r²SCAN+rVV10 run on C8H9NO2S (P-1) finished: shear modulus G = 7.2 GPa, Young's modulus E = 19.1 GPa, Poisson's coefficient ν = 0.32, density ρ = 1.54 g/cc, bulk modulus = 15.1 GPa, universal elastic anisotropy (A_U) = 2.3
DFT (r2SCAN) run on MgHf (#129) finished: shear modulus G = 39.8 GPa, Young's modulus E = 99.0 GPa, Poisson's coefficient ν = 0.24, density ρ = 7.49 g/cc, bulk modulus = 64.3 GPa, universal elastic anisotropy (A_U) = 3.6
r²SCAN+rVV10 run on SrLuCuTe3 (#63) finished: shear modulus G = 18 GPa, Young's modulus E = 47 GPa
DFT (r2SCAN) run on Hf2Hg (#139) finished: shear modulus G = 56 GPa, Young's modulus E = 146 GPa
DFT (r2SCAN) run on La2AuAl3 (#194) finished: shear modulus G = 45.7 GPa, Young's modulus E = 115 GPa, Poisson's coefficient ν = 0.26, density ρ = 7.02 g/cc, bulk modulus = 80.3 GPa, universal elastic anisotropy (A_U) = 0.03
DFT (r2SCAN) run on NdCu2In (Fm-3m) finished: shear modulus G = 34.3 GPa, Young's modulus E = 91.0 GPa, Poisson's coefficient ν = 0.33, density ρ = 8.40 g/cc, bulk modulus = 87.1 GPa, universal elastic anisotropy (A_U) = 0.05
DFT (r2SCAN) run on Sr3ScTa2O9 (P-3m1) finished: shear modulus G = 95.4 GPa, Young's modulus E = 243 GPa, Poisson's coefficient ν = 0.27, density ρ = 6.82 g/cc, bulk modulus = 177 GPa, universal elastic anisotropy (A_U) = 0.33
DFT (r2SCAN) run on ScIr6Al5 (#71) finished: shear modulus G = 120 GPa, Young's modulus E = 308 GPa, Poisson's coefficient ν = 0.28, density ρ = 13.3 g/cc, bulk modulus = 237 GPa, universal elastic anisotropy (A_U) = 0.11
DFT (r2SCAN) run on NaY2SeS2 (P63/mmc) finished: shear modulus G = 35 GPa, Young's modulus E = 87 GPa
r²SCAN+U run on Ba2Co(SeO3)3 (P-1) finished: shear modulus G = 20 GPa, Young's modulus E = 51 GPa
DFT (r2SCAN) run on Th3AsN3 (#160) finished: shear modulus G = 56 GPa, Young's modulus E = 148 GPa
DFT (r2SCAN) run on Co2NbSn (#225) finished: shear modulus G = 85.3 GPa, Young's modulus E = 222 GPa, Poisson's coefficient ν = 0.30, density ρ = 9.36 g/cc, bulk modulus = 188 GPa, universal elastic anisotropy (A_U) = 0.45; vs measured: density 9.43 g/cm³ (AlCu2Mn type, X-ray density)
DFT (r2SCAN) run on Au5In2Ga (P1) finished: shear modulus G = 14.1 GPa, Young's modulus E = 40.0 GPa, Poisson's coefficient ν = 0.42, density ρ = 13.6 g/cc, bulk modulus = 78.5 GPa, universal elastic anisotropy (A_U) = 4.2
r²SCAN+rVV10 run on K2SiSe3 (P-1) finished: shear modulus G = 9 GPa, Young's modulus E = 23 GPa
DFT (r2SCAN) run on TiAl2Si (Pmma) finished: shear modulus G = 64 GPa, Young's modulus E = 162 GPa
DFT (r2SCAN) run on HfCoRhGa (#216) finished: shear modulus G = 75.2 GPa, Young's modulus E = 199 GPa, Poisson's coefficient ν = 0.32, density ρ = 11.7 g/cc, bulk modulus = 185 GPa, universal elastic anisotropy (A_U) = 0.36
r²SCAN+U run on CoRh2GeO6 (#146) finished: shear modulus G = 98.7 GPa, Young's modulus E = 259 GPa, Poisson's coefficient ν = 0.31, density ρ = 7.04 g/cc, bulk modulus = 226 GPa, universal elastic anisotropy (A_U) = 0.18
DFT (r2SCAN) run on Ba3AlF9 (#62) finished: shear modulus G = 21.2 GPa, Young's modulus E = 56.4 GPa, Poisson's coefficient ν = 0.33, density ρ = 4.89 g/cc, bulk modulus = 54.7 GPa, universal elastic anisotropy (A_U) = 0.65
DFT (r2SCAN) run on Sc4Sn2N (#139) finished: shear modulus G = 47 GPa, Young's modulus E = 120 GPa
DFT (r2SCAN) run on Gd2ZrO5 (#15) finished: shear modulus G = 62 GPa, Young's modulus E = 164 GPa
DFT (r2SCAN) run on L10 FeAu finished: shear modulus G = 49.6 GPa, Young's modulus E = 135 GPa, Poisson's coefficient ν = 0.36, density ρ = 13.9 g/cc, bulk modulus = 159 GPa, universal elastic anisotropy (A_U) = 0.50
DFT (r2SCAN) run on lithium niobite (#160) finished: shear modulus G = 83.3 GPa, Young's modulus E = 213 GPa, Poisson's coefficient ν = 0.28, density ρ = 5.69 g/cc, bulk modulus = 155 GPa, universal elastic anisotropy (A_U) = 5.4
DFT (r2SCAN) run on MgMo4Ir5 (#123) finished: shear modulus G = 158 GPa, Young's modulus E = 398 GPa, Poisson's coefficient ν = 0.26, density ρ = 15.4 g/cc, bulk modulus = 271 GPa, universal elastic anisotropy (A_U) = 0.57
DFT (r2SCAN) run on Ni12Al3Si (#123) finished: shear modulus G = 104 GPa, Young's modulus E = 269 GPa, Poisson's coefficient ν = 0.29, density ρ = 7.80 g/cc, bulk modulus = 211 GPa, universal elastic anisotropy (A_U) = 1.1
r²SCAN+U run on K2Mn(SO4)F3 (P21/c) finished: shear modulus G = 13.5 GPa, Young's modulus E = 35.7 GPa, Poisson's coefficient ν = 0.32, density ρ = 2.88 g/cc, bulk modulus = 33.0 GPa, universal elastic anisotropy (A_U) = 0.44; vs measured: K2Mn(SO4)F3 (Pbcn): density 2.87 g/cm³ (single crystal, X-ray density)
r²SCAN+rVV10 run on BaAuSb3 (#11) finished: shear modulus G = 18.4 GPa, Young's modulus E = 49.3 GPa, Poisson's coefficient ν = 0.34, density ρ = 7.94 g/cc, bulk modulus = 50.8 GPa, universal elastic anisotropy (A_U) = 0.87
DFT (r2SCAN) run on Sc2CSe (R-3m) finished: shear modulus G = 87 GPa, Young's modulus E = 211 GPa
DFT (r2SCAN) run on Ni3CrS4 (#215) finished: shear modulus G = 23.8 GPa, Young's modulus E = 62.9 GPa, Poisson's coefficient ν = 0.32, density ρ = 4.27 g/cc, bulk modulus = 59.4 GPa, universal elastic anisotropy (A_U) = 1.5
DFT (r2SCAN) run on FeBe12 (#139) finished: shear modulus G = 126 GPa, Young's modulus E = 280 GPa, Poisson's coefficient ν = 0.11, density ρ = 2.58 g/cc, bulk modulus = 120 GPa, universal elastic anisotropy (A_U) = 0.16; vs measured: density 2.446 g/cm³ (X-ray density)
DFT (r2SCAN) run on Sm2Fe3Si5 (#128) finished: shear modulus G = 98.3 GPa, Young's modulus E = 233 GPa, Poisson's coefficient ν = 0.19, density ρ = 6.65 g/cc, bulk modulus = 123 GPa, universal elastic anisotropy (A_U) = 0.16
r²SCAN+rVV10 run on Cs2Cu2TiSe4 (#132) finished: shear modulus G = 21.3 GPa, Young's modulus E = 53.0 GPa, Poisson's coefficient ν = 0.24, density ρ = 5.20 g/cc, bulk modulus = 34.4 GPa, universal elastic anisotropy (A_U) = 0.18
DFT (r2SCAN) run on Ti5TaSn2 (#139) finished: shear modulus G = 38.3 GPa, Young's modulus E = 104 GPa, Poisson's coefficient ν = 0.36, density ρ = 7.54 g/cc, bulk modulus = 128 GPa, universal elastic anisotropy (A_U) = 8.7